1. rhenium dioxide (P4/mmm): r²SCAN cell volume 32.73 Å³, number of atoms in the cell 3
2. calcium nickel aluminum arsenide Ca$_2$Ni$_3$AlAs$_4$ (P-4m2): r²SCAN volume of the unit cell 168.7 Å³, number of atoms in the cell 10, volume per atom 16.87 Å³
3. LuAP (R3c): PBEsol unit cell volume (hexagonal axes) 303.4 Å³, number of atoms in the cell 30, volume per atom 10.11 Å³
4. strontium palladium tin germanide Sr$_2$Pd$_4$Sn$_3$Ge (P-4m2): r²SCAN cell volume 225.3 Å³, number of formula units Z 1
5. lanthanum oxide hydroxide (Pnma): r²SCAN+rVV10 conventional cell volume (Z = 4) 209.1 Å³
6. magnesium vanadium nitride Mg$_2$VN$_3$ (C2/m): r²SCAN cell volume (24 atoms) 225.6 Å³
7. intermetallic Nb$_2$Cu (I4/mcm): PBEsol conventional cell volume 187.8 Å³, number of atoms in the cell 12
8. Ga2NbO5 (Pca21): r²SCAN unit cell volume 746.9 Å³, number of atoms in the cell 64
9. intermetallic Ni$_2$MnFe (P4/mmm): PBEsol unit cell volume 42.74 Å³, number of atoms in the cell 4
10. AsIn$_4$NP$_2$ (P-4m2): r²SCAN volume of the unit cell (Z = 1) 187.3 Å³
11. BaMgO$_8$Si$_2$Zn$_2$ (P-3): HSE06 volume of the conventional unit cell (Z = 1) 163.6 Å³
12. Sr2MoO4 (Immm): r²SCAN+U unit cell volume (14 atoms) 200.2 Å³
13. CGe$_2$Si$_5$ (P3m1): PBEsol cell volume V 146.6 Å³, number of atoms in the cell 8
14. F$_6$NORuSc (Aea2): optB86b-vdW cell volume V (40 atoms) 554.8 Å³
15. S$_3$Se$_4$TeZn$_8$ (R3m): SevenNet-0+D3(BJ) (machine-learned potential) unit cell volume (hexagonal axes) 1062 Å³, number of formula units Z 3, volume per atom 22.12 Å³
16. Bi2Zr5O13 (P-1): r²SCAN cell volume V (Z = 2) 501.6 Å³, volume per atom 12.54 Å³